Simulation summary

At the r2SCAN+rVV10 level, C15H13ClI2N2O3 (P-1, No. 2) shows an average QTAIM atomic volume of C of 9.8 Å^3, an average QTAIM atomic volume of H of 5.7 Å^3, an average QTAIM atomic volume of O of 16.1 Å^3, an average QTAIM atomic volume of N of 11.9 Å^3, an average QTAIM atomic volume of I of 45.1 Å^3 and an average QTAIM atomic volume of Cl of 30.0 Å^3.

At the r²SCAN level, Cr5Se8Sr (Cm, No. 8) shows an average QTAIM atomic volume of Sr of 21.3 Å^3, an average QTAIM atomic volume of Cr of 11.0 Å^3 and an average QTAIM atomic volume of Se of 28.4 Å^3.

According to r2SCAN+rVV10, C17H14CuN3S (P-1) has an average QTAIM atomic volume of N of 16.0 Å^3, an average QTAIM atomic volume of H of 6.2 Å^3, an average QTAIM atomic volume of Cu of 13.2 Å^3, an average QTAIM atomic volume of C of 10.3 Å^3 and an average QTAIM atomic volume of S of 25.2 Å^3.

According to r²SCAN, Co4Ge7Sc4 (I4/mmm, No. 139) has an average QTAIM atomic volume of Sc of 11.0 Å^3, an average QTAIM atomic volume of Co of 12.5 Å^3 and an average QTAIM atomic volume of Ge of 18.9 Å^3.

At the r²SCAN level, AlS2SeY4 (P2/m, No. 10) shows an average QTAIM atomic volume of Y of 16.4 Å^3, an average QTAIM atomic volume of Al of 33.7 Å^3, an average QTAIM atomic volume of Se of 31.4 Å^3 and an average QTAIM atomic volume of S of 28.2 Å^3.

According to r2SCAN+rVV10, Ge3As2P (C2/m) has an average QTAIM atomic volume of Ge of 18.9 Å^3, an average QTAIM atomic volume of As of 27.5 Å^3 and an average QTAIM atomic volume of P of 25.5 Å^3.

At the r2SCAN+U level, F3LiV (R3c, No. 161) shows an average QTAIM atomic volume of Li of 3.0 Å^3, an average QTAIM atomic volume of V of 10.3 Å^3 and an average QTAIM atomic volume of F of 13.7 Å^3.

According to r²SCAN, Cu4HfS4 (I-42m, No. 121) has an average QTAIM atomic volume of Cu of 14.1 Å^3, an average QTAIM atomic volume of Hf of 12.8 Å^3 and an average QTAIM atomic volume of S of 23.6 Å^3.

At the r2SCAN+U+rVV10 level, CuI6Rb2V (C2, No. 5) shows an average QTAIM atomic volume of Rb of 30.4 Å^3, an average QTAIM atomic volume of Cu of 16.4 Å^3, an average QTAIM atomic volume of V of 12.0 Å^3 and an average QTAIM atomic volume of I of 45.6 Å^3.

At the r2SCAN+rVV10 level, C26H26Cu2N8O8 (P-1, No. 2) shows an average QTAIM atomic volume of Cu of 11.4 Å^3, an average QTAIM atomic volume of C of 9.4 Å^3, an average QTAIM atomic volume of O of 15.8 Å^3, an average QTAIM atomic volume of N of 12.4 Å^3 and an average QTAIM atomic volume of H of 6.0 Å^3.

According to r2SCAN+rVV10, Br2CsFGe (Cm, No. 8) has an average QTAIM atomic volume of Cs of 39.5 Å^3, an average QTAIM atomic volume of Ge of 19.0 Å^3, an average QTAIM atomic volume of Br of 39.1 Å^3 and an average QTAIM atomic volume of F of 19.3 Å^3.

At the r²SCAN level, InPdPr (P-62m, No. 189) shows an average QTAIM atomic volume of Pr of 21.5 Å^3, an average QTAIM atomic volume of Pd of 25.0 Å^3 and an average QTAIM atomic volume of In of 24.3 Å^3.

At the r²SCAN level, In2Y3Zn (P4/mmm, No. 123) shows an average QTAIM atomic volume of Y of 18.2 Å^3, an average QTAIM atomic volume of Zn of 27.4 Å^3 and an average QTAIM atomic volume of In of 34.4 Å^3.

At the r²SCAN level, Mg2Sb (C2/m) shows an average QTAIM atomic volume of Mg of 8.7 Å^3 and an average QTAIM atomic volume of Sb of 54.2 Å^3.

According to r²SCAN, Ir2La8Ru3 (C2/m, No. 12) has an average QTAIM atomic volume of La of 28.2 Å^3, an average QTAIM atomic volume of Ru of 31.6 Å^3 and an average QTAIM atomic volume of Ir of 35.4 Å^3.

According to r²SCAN, Sr2AuAl3 (Fmmm) has an average QTAIM atomic volume of Sr of 20.3 Å^3, an average QTAIM atomic volume of Au of 39.9 Å^3 and an average QTAIM atomic volume of Al of 26.6 Å^3.